Computed values

At the r²SCAN level, cubic Cu6TaNbSe8 (F-43m, #216) shows an E_form of -0.60 eV/atom.